Computed values

the ν-samarium orthoborate(010) surface (outermost layer O, subsurface O and Sm, from the bulk band edges) was studied in DFT (r2SCAN) (remark: 4f levels left out), where its surface IP equals 6.17 eV. Within DFT (r2SCAN), orthorhombic MgAg3Sn2 [Cmcm, No. 63] is found to have an Im ε_inter at ħω = 0.5 eV of 121, an Im ε_inter at ħω = 0.75 eV of 85, an Im ε_inter at ħω = 1 eV of 56, an Im ε_inter at ħω = 1.25 eV of 44, an Im ε_inter at ħω = 1.5 eV of 33 and an Im ε_inter at ħω = 2 eV of 20. Within DFT (PBEsol), tetragonal In2Al3N5 [I-4m2, No. 119] is found to have a lowest optical-branch frequency at the BZ center (negative for an imaginary mode) of 87.53 cm-1. Within DFT (r2SCAN), rhombohedral InSnO2 [R-3m, No. 166] is found to have an elastic shear modulus of 47.3 GPa, a Young's modulus of elasticity of 125 GPa, a transverse contraction ratio of 0.33, a density ρ of 6.98 g cm⁻³, a B of 120 GPa and a universal anisotropy index (5G_V/GR + KV/KR − 6) of 1.1. triclinic YPdF5 [P-1, No. 2] was studied in DFT (r2SCAN), where its εs equals 6.5. the tetragonal Al2SiS(110) surface [I-42d, No. 122] (7.8 Å thick) was studied in HISS, where its surface electron affinity equals 4.15 eV. orthorhombic Rb2SnO2S [Cmcm, No. 63] was studied in DFT (r2SCAN), where its EFG Vzz (Rb) equals -2.35 ×10²¹ V/m², its Rb quadrupolar asymmetry parameter ηQ equals 0.88, its Rb quadrupolar coupling magnitude equals 7.58 MHz, its highest Rb NQR frequency equals 4.26 MHz, its EFG Vzz (Sn) equals -4.36 ×10²¹ V/m² and its Sn quadrupolar asymmetry parameter ηQ equals 0.09. Within DFT (r2SCAN), Ca5Ge2P6 [Pbam] is found to have an elastic shear modulus of 34.1 GPa, a Young's modulus of elasticity of 85.0 GPa, a transverse contraction ratio of 0.25, a density ρ of 3.03 g cm⁻³, a B of 55.7 GPa and a universal anisotropy index (5G_V/GR + KV/KR − 6) of 0.58. Within r2SCAN with HSE06 band edges, a hafnium antisite on the calcium site in monoclinic Sr3CaHf4O12 [Pm, No. 6] is found to have an unpaired electron number in the q = +2 state of 0.00, an unpaired electron number in the q = +1 state of 1, an unpaired electron number in the q = 0 state of 0.00 and an unpaired electron number in the q = -1 state of 1. Ti3AlC2 on ZnSe(110) was studied in DFT (r2SCAN), where its interfacial energy equals -1.10 J/m². Within DFT (r2SCAN), monoclinic Ag3ZnIn2 [C2/c, No. 15] is found to have an Im ε_inter at ħω = 0.5 eV of 100, an Im ε_inter at ħω = 0.75 eV of 64, an Im ε_inter at ħω = 1 eV of 53, an Im ε_inter at ħω = 1.25 eV of 46, an Im ε_inter at ħω = 1.5 eV of 38 and an Im ε_inter at ħω = 2 eV of 25. Within r2SCAN shifted to the HSE06 gap, monoclinic K2RuCl2F4 [C2/m, No. 12] is found to have a n(0) of 1.61, an ε_inf of 2.59, a 589 nm refractive index of 1.64, a long-wavelength refractive-index anisotropy of 0.180, a birefringence value (Δn) at λ = 589 nm of 0.209 and a lowest photon energy with direct absorption coefficient α_dir ≥ 1 μm⁻¹ of 3.69 eV. Within DFT (r2SCAN), rhombohedral EuUO4 [R-3m, No. 166] is found to have a net spin moment of 1.17 μB/atom. Within SCAN+rVV10, orthorhombic strontium hafnium oxide [Cmcm, No. 63] is found to have a calculated width of the largest electronic gap close to EF of 4.539 eV and a calculated gap between the highest occupied and lowest unoccupied levels of 4.539 eV. Experimentally, SrHfO3 (cubic perovskite, Pm-3m) has a band gap of 6.1 eV. Within DFT (r2SCAN), HfPd6Au5 [Cmmm] is found to have a real part of the dielectric function at 633 nm of -1.8 and an ε2 at 633 nm of 24. Within r2SCAN+U, triclinic YMo16O44 [P1, No. 1] is found to have a bulk modulus of 35 GPa. tetragonal Mg3Sc2Os [P4/mmm, No. 123] was studied in DFT (r2SCAN), where its lowest optical-branch frequency at the BZ center (negative for an imaginary mode) equals 93.12 cm-1. cubic Bi2Co2O7 [Fd-3m, No. 227] was studied in r2SCAN+U, where its V/N equals 11.2 A^3/atom. cubic Pd3BBi [Pm-3m, No. 221] was studied in DFT (r2SCAN), where its DOS at EF with SOC equals 0.50 per eV per atom. Within DFT (r2SCAN), CaGeO3 [C2/c] is found to have a calculated Eg^dir of 3.95 eV. Within r2SCAN+rVV10, tin(101)/ML gallium selenide is found to have an unrelaxed work of separation W_sep of 0.287 J/m², a sheet-to-surface distance of 3.39 Å, a contact work function of 4.14 eV and an E_vac(with sheet) − E_vac(without sheet) of -0.0487 eV. triclinic C5H7BrO2Pd [P-1, No. 2] was studied in hybrid DFT (HSE06), where its calculated band gap Eg equals 3.67 eV. Within r2SCAN+rVV10, Rb2Zr9N9 [P4/nmm] is found to have a formation energy per atom of -1.72 eV/atom. Zr on Pd's site in Bi2PdZrO6 [C2] was studied in r2SCAN with HSE06 band edges (remark: further charges may be stable), where its unpaired electron number in the q = +2 state equals 0.00 and its unpaired electron number in the q = +1 state equals 1.